First-principles data

Crystal; Symmetry; Case; Method; Remark; Result
MnAu4Ag; P4/mmm; -; DFT-r2SCAN; not the ground state; "DOS near E_F (about ±0.4 eV) 0.303 states/eV per atom; DOS spin polarization near E_F -14.82 %; largest atomic spin magnetic moment 4.332 μB"
Ni3C; R-3c; Al substituting for Ni, 16.7% Al; DFT-HSE06; -; DOS near E_F (about ±0.4 eV) 0.254 states/eV per atom
Cu3SbS4; Pmn21; Mg substituting for Cu (site 1 of 2), 1 in 12; DFT (LDA); -; DOS near E_F (about ±0.4 eV) 0.339 states/eV per atom
Pd5Ag2; C2/c; Pb substitutional on Ag (PbAg), dopant: Pb, 12.5%; DFT-HSE06; -; DOS near E_F (about ±0.4 eV) 0.786 states/eV per atom
Zr5CdPb3; P6_3/mcm; +0.5% equibiaxial strain in (0001); DFT-r2SCAN; -; "DOS near E_F (about ±0.4 eV) 0.729 states/eV per atom; E_strain 0.745 meV atom⁻¹; mean in-plane stress σ_∥ (positive = tensile) 1.174 GPa"
Sc3Se; Pnma; La substitutional on Sc (LaSc) (14-fold site), 1-in-24 replacement; DFT-HSE06; -; DOS near E_F (about ±0.4 eV) 0.662 states/eV per atom
Au6Sn2Bi; C2/c; -; r²SCAN+D3(BJ); -; DOS near E_F (about ±0.4 eV) 0.346 states/eV per atom
Pt7Ni; Fm-3m; Fe substitutional on Ni (FeNi), 1-in-4 replacement; DFT-HSE06; doubtful: the cells may be in different spin or electronic states, so their differences needn't come from the stated change; "DOS near E_F (about ±0.4 eV) 0.613 states/eV per atom; DOS spin polarization near E_F -32.55 %; total magnetization of the cell 19.42 μB; largest atomic spin magnetic moment 3.811 μB"
Nb3Mo13; Amm2; pressure: 10 GPa; DFT-PBEsol; -; DOS near E_F (about ±0.4 eV) 0.547 states/eV per atom
Ca2Pt4Zn3Sn; P-4m2; In substituting for Zn (5-fold site), 1 in 12; SOGGA; -; DOS near E_F (about ±0.4 eV) 0.361 states/eV per atom
Rb2NaHgF6; Fm-3m; In substitutional on Hg (InHg), 1-in-4 replacement; DFT-r2SCAN; doubtful: the average over energy may be far from the value at the Fermi level itself, and can even change the other way; DOS near E_F (about ±0.4 eV) 0.390 states/eV per atom
Sc6BiO12; R-3; -; HISS; -; DOS near E_F (about ±0.4 eV) 0.432 states/eV per atom